r2SCAN gives AlLa$_2$Ni (R3m, #160) a per-atom electron population of the occupied La(5d) states of 2.5, an occupied La 5d band center relative to the Fermi level of -1.64 eV, a per-atom electron population of the occupied La(4f) states of 0.2, an occupied La 4f band center relative to the Fermi level of -1.16 eV, a per-atom electron population of the occupied Ni(3d) states of 8.8 and an occupied Ni 3d band center relative to the Fermi level of -1.84 eV.

r2SCAN predicts that Fe$_6$Ga$_6$Y (Immm, #71) has an elastic constant C$_{44}$ of 50.6 GPa, an elastic constant C$_{55}$ of 75.5 GPa and an elastic constant C$_{66}$ of 56.8 GPa.

r²SCAN+D3(BJ) gives a neutral H interstitial in WMo3Se7Te (Pm) (24-atom cell, from the pure elements) a formation energy E$_f$ of 1.01 eV.

r²SCAN+rVV10 with HSE06 band edges predicts that the Mg$_{Be}$ defect in α-BeI$_2$ (Ibam, #72) (in equilibrium with the host's decomposition products) has a ΔE$_f$(q = 0) with the Fermi energy at the VBM of 0.42 eV, a ΔE$_f$(q = -1) with the Fermi energy at the VBM of 5.41 eV and a ΔE$_f$(q = -2) with the Fermi energy at the VBM of 10.55 eV.